DFT results

compound	symmetry	functional	remark	highest zone-center phonon frequency [cm-1]
manganese ferrocyanide (Mn₂Fe(CN)₆)	#162	r2SCAN	without LO-TO splitting	2142